Q: What does DFT-r2SCAN give for RbGeCl₃ [P2₁/m] (window: 120 400)?
A: The frequency of the most intense Raman mode in the 120–400 cm⁻¹ range is 252 1/cm, the dS/dΩ of the strongest Raman line within 120–400 cm⁻¹ is 329.3 10⁻⁹ per cm and steradian, the combined scattering efficiency of all Raman peaks from 120 to 400 cm⁻¹ (longitudinal optical phonons omitted) is 706.7 10⁻⁹ per cm and steradian, the area of the most intense Raman band in the 120–400 cm⁻¹ range as a percentage of the full-spectrum area is 43 % and the highest Γ-point phonon frequency without LO–TO splitting is 324 1/cm.

Q: What does DFT-PBEsol give for BaZrCl₆ [R3̄] (window: 120 400)?
A: The frequency of the most intense Raman mode in the 120–400 cm⁻¹ range is 157 1/cm, the dS/dΩ of the strongest Raman line within 120–400 cm⁻¹ is 276.9 10⁻⁹ per cm and steradian, the combined scattering efficiency of all Raman peaks from 120 to 400 cm⁻¹ (longitudinal optical phonons omitted) is 583.7 10⁻⁹ per cm and steradian, the integrated intensity of the strongest Raman peak between 120 and 400 cm⁻¹ relative to the total above 50 cm⁻¹ (LO modes excluded) is 43 % and the highest Γ-point phonon frequency without LO–TO splitting is 323 1/cm.

Task: estimate the DFT-r2SCAN result for tetragonal LaOF (remark: with a line 94% as strong at 164 cm⁻¹).
Answer: frequency of the most intense Raman mode in the 120–400 cm⁻¹ range 350 1/cm